Simulation summary

formula	symmetry	functional	result
2H-LiNbS₂	-	r2SCAN+rVV10	unit cell volume (8 atoms) 125.4 Å³
3R-WS2	R3m	MACE-MPA-0+D3(BJ) (machine-learned potential)	conventional cell volume (hexagonal axes, 9 atoms) 159.1 Å³
SrCaZr₂O₆ (strontium calcium zirconium oxide)	Cmmm	MACE-MPA-0+D3(BJ) (machine-learned potential)	cell volume V 276.0 Å³; number of formula units Z 2
InSbBr₆	C2	r2SCAN+rVV10	volume of the unit cell 517.4 Å³; number of formula units Z 2
Cu-Al compound Cu₂Al₅	C2/m	HSE06	unit cell volume 209.7 Å³; number of atoms in the cell 14
Pr2Pd3P4	C222	r2SCAN	cell volume V 333.7 Å³; number of formula units Z 2
B2 nickel monoaluminide	-	PBEsol	cell volume V 23.45 Å³; number of formula units Z 1
Ti6CoSe2	P-62m	PBEsol	volume of the unit cell (9 atoms) 135.1 Å³
BaIF	Pnma	r2SCAN	unit cell volume 386.9 Å³; number of formula units Z 4; volume per atom 32.24 Å³
Na₄NiPd₃O₈ (sodium nickel palladium oxide)	C2/m	r2SCAN+U	unit cell volume (Z = 2) 359.4 Å³
CdHg₃Te₄ (cadmium mercury telluride)	Amm2	PBEsol	cell volume V (16 atoms) 549.7 Å³; volume per atom 34.35 Å³
NbWMn2	Fm-3m	r2SCAN	volume of the unit cell (Z = 4) 218.6 Å³
In3Ag5O4	C2/m	PBEsol	conventional cell volume 442.2 Å³; number of formula units Z 2
KHCl₂	I4/mcm	r2SCAN-L	conventional cell volume (Z = 4) 364.6 Å³; volume per atom 22.78 Å³
Ge₅S₃Se₂	R-3m	WC	volume of the conventional unit cell (hexagonal axes) 618.4 Å³; number of atoms in the cell 30
fluorite-type copper dialuminide	Fm-3m	PET-OMat-S (machine-learned potential)	cell volume V 192.3 Å³; number of atoms in the cell 12
K2SmBiSe4	P2/m	r2SCAN+rVV10	unit-cell volume 238.5 Å³; number of formula units Z 1
cesium hexachlororhenate (Cs₂ReCl₆)	Fm-3m	r2SCAN	conventional cell volume 1115 Å³; number of atoms in the cell 36
CaMg3Rh4N4	I4/mmm	r2SCAN+D3(BJ)-ATM	unit cell volume (Z = 2) 313.4 Å³
wurtzite indium(III) phosphide	P6₃mc	RPBE	unit-cell volume 108.4 Å³; number of atoms in the cell 4
CaRuO₄ (calcium ruthenium oxide)	Pbcn	r2SCAN	volume of the unit cell 315.6 Å³; number of atoms in the cell 24
LiCu2	P6/mmm	PBE	unit cell volume 37.80 Å³; number of atoms in the cell 3
Hf₄Ir₄Co₄ZnIn₃	P-43m	PBEsol	volume of the unit cell (Z = 1) 247.0 Å³; volume per atom 15.44 Å³
Ga₄AlN₅ (gallium aluminum nitride)	P-4m2	r2SCAN+rVV10	cell volume V 222.4 Å³; number of formula units Z 2